| crystal | symmetry | system | experiment | theory | remark | result |
|---|---|---|---|---|---|---|
| ScMn2Co9 | R-3m | - | - | r2SCAN | - | Fermi-level density of states 0.84 per eV per atom |
| γ-bismuth triborate | P21/c | B vacancy (V(B)), 4e site (0.32, 0.66, 0.79) | - | HSE06 | - | (3+/+) defect level above the top of the valence band 0.87 eV; (3+/+) defect level below the bottom of the conduction band 4.06 eV |
| Al7Cu5La | Imm2 | - | - | r2SCAN | - | dNN(Cu–Al) 2.52 angstrom; first-neighbor distance r(Cu–Cu) 2.54 angstrom; first-neighbor distance r(Al–Al) 2.63 angstrom; dNN(La–Al) 3.04 angstrom |
| InTi3 | Pm-3n | - | - | r2SCAN | - | optical reflectivity R at 450 nm 52 %; optical reflectivity R at 550 nm 57 %; optical reflectivity R at 633 nm 62 %; optical reflectivity R at 650 nm 62 % |
| La3Ga5O12 | Pm | - | - | HSE06 | - | calculated band gap 4.50 eV |
| a-InSnZnOx (In:Sn:Zn = 39:39:22) | - | - | - | r2SCAN+rVV10 | a learned potential made the glass | harmonic lattice specific heat CV at 500 K 0.446 J/(g K); harmonic lattice specific heat CV at 600 K 0.459 J/(g K) |
| AuGdS2 | R-3m | - | - | r2SCAN+rVV10 shifted to the HSE06 gap | - | threshold energy for direct absorption of 1 per micrometer 3.03 eV; calculated energy difference ΔE (absorption onset minus band gap) 0.28 eV; threshold energy for direct absorption of 10 per micrometer 3.53 eV; direct absorption coefficient at 589 nm 0.00 per μm; ideal PCE at 0.5 μm absorber thickness (direct transitions only) 4.0 % |
| CaF6Pd | R-3 | - | - | GW (G0W0 from r2SCAN) | - | calculated band gap 6.22 eV |
| AuO3Sb | C2/m | - | - | r2SCAN | - | Fermi-level density of states 0.031 per eV per atom |
| Al2Cl8In | C2/m | - | - | r2SCAN+rVV10 | - | VB1–VB2 splitting in the spin channel of the VBM 2.16 eV |
| Zr2Cr2Ge2C | C2/m | - | - | r2SCAN | - | Fermi-level density of states 0.60 per eV per atom |
| Hf3TaS2Se6 | P2/m | sheet, 2 layers | - | r2SCAN+D3(BJ) | - | cleavage energy 0.40 J/m2 |
| PrRhTe | F-43m | (110) surface | - | r2SCAN | - | surface energy γ 0.86 J/m2 |
| PdAgAuIn | F-43m | - | - | r2SCAN | - | interband contribution to ε2 at 3 eV 6.8; interband contribution to ε2 at 5 eV 4.5 |
| Cd3HgSe6Zn2 | Cm | - | - | PET-OMat-S (machine-learned potential) | - | Hill shear modulus 18.00 GPa; VRH-averaged elastic modulus E 47.82 GPa; frequency of the highest optical mode at Γ in the computed cell 199.4 cm^-1; Poisson's ratio from the Hill-averaged bulk and shear moduli 0.328; longitudinal sound speed in the polycrystalline material 3.517 km s⁻¹; vt (polycrystal) 1.779 km s⁻¹ |
| Ba3Bi2In4 | C2/m | - | - | r2SCAN+rVV10 | - | Ba 5d PDOS at EF (states/eV/Ba atom) 0.16; In 5s PDOS at EF (states/eV/In atom) 0.031; In 5p PDOS at EF (states/eV/In atom) 0.20; Bi 6s PDOS at EF (states/eV/Bi atom) 0.028; Bi 6p PDOS at EF (states/eV/Bi atom) 0.12 |
| RuV3 | Fm-3m | - | - | r2SCAN | - | interband contribution to ε2 at 3 eV 26; interband contribution to ε2 at 5 eV 12 |
| HfMoNi6 | Pmm2 | (001) surface | - | r2SCAN | - | r2SCAN energy change on adsorption of H2 without dissociation -0.58 eV |
| C3O9Rb2Sr2 | I213 | - | - | r2SCAN | - | stiffness coefficient c11 89.4 GPa; stiffness coefficient c12 24.8 GPa; stiffness coefficient c44 14.9 GPa |
| Ca4HgTe4S | Immm | - | - | r2SCAN | - | electron effective mass m* 0.88 m₀ |
| B2H4Li2O8 | P21/c | - | - | r2SCAN+rVV10 | - | average QTAIM atomic volume of Li 2.9 Å3; average QTAIM atomic volume of H 1.8 Å3; average QTAIM atomic volume of B 1.2 Å3; average QTAIM atomic volume of O 14.1 Å3 |
| ScNiGe | Pnma | - | - | r2SCAN | - | interband contribution to ε2 at 0.5 eV 46; interband contribution to ε2 at 0.75 eV 20; interband contribution to ε2 at 1 eV 20; interband contribution to ε2 at 1.25 eV 19; interband contribution to ε2 at 1.5 eV 15; interband contribution to ε2 at 2 eV 17 |
| Co3Mg2O8 | P63mc | - | - | HSE06 | - | calculated band gap 2.30 eV |
| a-O-La-Al (20 at.% La and 20 at.% Al, balance O) | - | As at the Al position (As(Al)), site average | - | r2SCAN | the same calculation in HSE06 failed its lab check; a learned potential made the glass | (2+/+) defect level above the top of the valence band 2.16 eV; (+/0) defect level above the top of the valence band 0.71 eV; (0/-) defect level above the top of the valence band 3.38 eV; (2+/0) defect level above the top of the valence band 1.44 eV |
| Ca2Ir3RhSi4 | P-4m2 | - | - | r2SCAN | - | number of 4d electrons per rhodium atom in filled states 8.5; barycentre of the filled part of the Rh 4d band referenced to the Fermi energy -3.28 eV; number of 5d electrons per iridium atom in filled states 8.3; barycentre of the filled part of the Ir 5d band referenced to the Fermi energy -3.47 eV; number of 3p electrons per silicon atom in filled states 2.9; barycentre of the filled part of the Si 3p band referenced to the Fermi energy -4.23 eV |
| SrFeOSe | Pnma | - | - | r2SCAN | - | Vzz at the Sr nucleus -5.56 ×10²¹ V/m²; quadrupole asymmetry parameter for strontium 0.94; absolute value of the nuclear quadrupole coupling constant of strontium 41.0 MHz; maximum strontium nuclear quadrupole resonance (NQR) frequency 6.32 MHz; Vzz at the Fe nucleus 5.27 ×10²¹ V/m²; quadrupole asymmetry parameter for iron 0.62 |
| InSb | Cmcm | +3.6% biaxial strain in the (010) plane | - | r2SCAN | - | electronic density of states near the Fermi level (within about 0.4 eV) 0.410 states/eV per atom; strain energy 15.16 meV atom⁻¹; average in-plane normal stress (+ tensile, − compressive) 2.187 GPa |
| Ag3AuBa2Ga4 | P-4m2 | - | - | r2SCAN | - | worst-axis ρ0λ 40.0 ×10⁻¹⁶ Ω m² |
| zinc-blende GeSi | - | uniaxial [110] strain of +2.25%, laterally clamped | - | HSE06 | - | lowest optical-branch frequency at the BZ center (negative for an imaginary mode) 408.8 cm^-1 |
| AlMg4Zn2 | R-3m | - | - | r2SCAN | - | Zn 3d PDOS at EF (states/eV/Zn atom) 0.006; Al 3p PDOS at EF (states/eV/Al atom) 0.27 |
| cuprous oxide (Cu2O) | I41/amd | - | Cu2O (Pn-3m): longitudinal speed of sound = 4.5 km/s (single crystal), Debye temperature = 188 K | r2SCAN | - | B/G ratio 3.64; P-wave velocity VP 4.38 km s⁻¹; shear-wave speed cs 1.96 km s⁻¹; Debye sound velocity vD 2.22 km s⁻¹; Debye temp. 292 K; theoretical minimum κL 0.90 W m-1 K-1 |
| FePt5Rh6 | Immm | - | - | r2SCAN | - | Vzz at the Fe nucleus 0.47 ×10²¹ V/m²; quadrupole asymmetry parameter for iron 0.82 |